ordered Cd0.5Zn0.5Te [I-42d, no. 122], (110) facet, Te-terminated, with CdZn beneath; r²SCAN+rVV10; calculated gap at face 1.45 eV
ordered GeSe0.5S0.5 [P2_1/m, no. 11]; HSE; complexity factor of the electrons in HSE06 10.3; electron mass in HSE06, in the lightest direction 0.36 mₑ; electron mass in HSE06, in the heaviest direction 0.68 mₑ; least vertical distance from the electrons' band to the next, near its edge, in HSE06 0.00 eV; assured complexity factor of the electrons in HSE06 4.9; assured density-of-states mass of the electrons in HSE06 1.08 mₑ
KNpSnCl6 [P-31c, no. 163]; r²SCAN+rVV10 shifted to the HSE06 gap; refractive index at 589 nm (across c) 1.81; refractive index at 589 nm (along c) 1.74
orthorhombic perovskite potassium calcium chloride; r²SCAN+rVV10; volume 27.9 Å³ per atom
α-quartz silicon dioxide [P3_221, no. 154], N interstitial; r²SCAN with HSE06 band edges (remark: further charges may be stable); transition level above valence band (-1/-3) 6.24 eV; transition level below conduction band (-1/-3) 1.54 eV
zincblende Ge0.5Si0.5, Sb-on-Ge substitution; HSE (remark: further charges may be stable); transition level above valence band (+1/0) 1.08 eV; transition level below conduction band (+1/0) 0.02 eV
NbAu7 [Fm-3m, no. 225]; LDA (remark: doubtful: a missing or small moment may come from starting with too little spin, or none); density of states within about 0.2 eV of the Fermi level 1.164 states/eV per atom
Cd2Zn2TeSe3 [C2]; DD-RSH-CAM with spin-orbit coupling; calculated band gap 2.09 eV